DFT results

YbAm₂NbO₆ (P2₁/c)
functional: r2SCAN
net magnetic moment: 0.00 μB/atom

CaAlAsO (P6₃mc), for T = 300 K
functional: r2SCAN
lattice thermal conductivity within one 100 nm grain (a): 7.2 W/(m K)
lattice thermal conductivity within one 100 nm grain (b): 7.2 W/(m K)
lattice thermal conductivity within one 100 nm grain (c): 4.1 W/(m K)

Mg₅Pt₁₀Si₁₆ (F4̄3m)
functional: r2SCAN
absorption of a small sphere in water (400 to 700 nm): 8.5 μm²/μm³
absorption of a small sphere in water (700 to 1350 nm): 3.2 μm²/μm³

(210) Cr3Si-type V₃Ni surface
functional: r2SCAN
work function: 4.24 eV

CrNbS₅ (P2₁/m)
functional: r2SCAN+rVV10
nearest neighbours (S–S): 2.06 Å
nearest neighbours (Cr–S): 2.31 Å
nearest neighbours (Nb–S): 2.50 Å

antifluorite beryllium carbide, native beryllium interstitial
functional: DD-RSH-CAM
remark: further charges may be stable
transition level above valence band (+2/+1): 2.00 eV
transition level below conduction band (+2/+1): 0.08 eV
transition level above valence band (+1/0): 2.05 eV
transition level below conduction band (+1/0): 0.02 eV

a-Al₂O₃ covered by CuMo
functional: r2SCAN
remark: a learned potential made the glass
work function of the parted electrode: 4.104 eV
unrelaxed work of separation: 1.508 J/m²

(213̄1) zinc silicate-I surface, top layer Zn, then Zn and 3 O, from the bulk band edges
functional: r2SCAN
surface ionization energy: 7.58 eV

C₁₄H₁₂Br₂O₆Zn (C2/c)
functional: r2SCAN+rVV10
electron density of states mass: 6.2 m_e
effective density of conduction states at 300 K: 3.8e+20 per cm³
distance to the next conduction band: 0.00 eV
hole mass: 6.1 m_e
hole density of states mass: 14 m_e
effective density of valence states at 300 K: 1.4e+21 per cm³

Sm3AsS3 (R3c)
functional: r2SCAN+rVV10
shear modulus: 49 GPa
Young's modulus: 122 GPa

KCaMnCl6 (C2/c)
functional: r2SCAN+U+rVV10
magnetisation: 0.18 T

Mg2GeS4 (I-42m)
functional: PBEsol
remark: doubtful
hole mass (harmonic mean over directions): 1.414 m_e

Fe(OH)Br (C2/m)
functional: HSE06
theoretical layer band gap: 3.89 eV

C₁₃H₂₂O (P2₁)
functional: r2SCAN+rVV10
elastic constant (C44): 4.9 GPa
elastic constant (C55): 5.9 GPa
elastic constant (C66): 4.4 GPa
elastic constant (C15): 1.8 GPa
elastic constant (C25): -2.7 GPa
elastic constant (C35): 0.6 GPa

P6/mmm MgB₂ (101̄1) with a Cmcm ZrSi (111) overlayer
functional: r2SCAN+rVV10
work of separation: 2.19 J/m²
shortest distance across: 2.03 Å
contact potential: 0.597 eV

Ti₆Si₂P (P6̄2m)
functional: PBEsol
phonon-limited resistivity at 300 K: 28.6 μΩ cm

interface between La (001) and Hf-terminated orthorhombic perovskite-type SrHfO₃ (010)
functional: r2SCAN+rVV10
spacing: 2.03 Å

Rb₂Pb₂S₃ (C2/c)
functional: r2SCAN+rVV10
volume: 31.9 Å³/atom

Ni₅Co₂Sn (I4/mmm)
functional: vdW-DF-cx
density of states within about 0.2 eV of the Fermi level: 1.037 states/eV per atom
spin polarisation near the Fermi level: -51.04 %
largest spin moment on one atom: 1.620 μB

Sc₃PaS₆ (P2₁/m)
functional: r2SCAN
states at Fermi level with spin-orbit coupling: 0.43 per eV per atom

ordered V₂W₂.₅Mo₀.₅ (P4/mmm)
functional: r2SCAN
unscreened plasma energy of free electrons: 6.98 eV
least unscreened plasma energy over polarisations: 6.45 eV
lowest plasmon: 16.18 eV
plasmonic quality −ε1/ε2 at 633 nm: 0.02
sunlight absorbed by an opaque piece: 35 %
daylight through a 10 nm film: 18 %

CaNiAs₂O₇ (P2₁/c)
functional: r2SCAN+U
largest spin moment within a sphere: 1.70 μB
best other order less best altermagnet: -1.6 meV per magnetic atom

ordered Sc₀.₅In₀.₂₅Al₀.₂₅N (C2/m)
functional: PET-OMat-S (machine-learned potential)
remark: without LO-TO splitting
highest zone-center phonon frequency: 630 cm-1

ordered K₀.₅Na₀.₅AgC₂N₂ (P2/m)
functional: PBEsol
mean distance from Na to its 6 nearest neighbours: 2.549 Å
mean distance from K to its 6 nearest neighbours: 2.778 Å